First-principles data

r2SCAN run on tetragonal SrY2Zn3 (space group No. 123) (remark: metallic, and in good metals electrons carry most of the heat) finished: Pugh's ductility index (B/G) = 1.64, longitudinal wave velocity = 4.16 km s⁻¹, shear wave velocity = 2.41 km s⁻¹, Debye sound velocity vD = 2.68 km s⁻¹, Debye temperature θD = 274 K, minimum phonon thermal conductivity = 0.59 W m-1 K-1
r²SCAN+rVV10 run on orthorhombic Ba2La2Se5 (space group No. 64), calculated at 600 K finished: κL along a = 0.76 W m-1 K-1, κ_lat (b axis) = 0.69 W m-1 K-1, lattice thermal conductivity along the c axis = 0.80 W m-1 K-1
HSE06 run on monoclinic CaCoO5Te (space group No. 15) finished: computed smallest valence-to-conduction band separation at the same k-point = 2.76 eV, computed energy gap including spin-orbit interaction = 2.74 eV
DD-RSH-CAM run on ZnAs2 (space group P21/c), Ge on As's site, site 4e at 0.39 0.58 0.72 finished: transition level ε(0/−) measured from the VBM = 0.03 eV, transition level ε(0/−) measured down from the CBM = 0.90 eV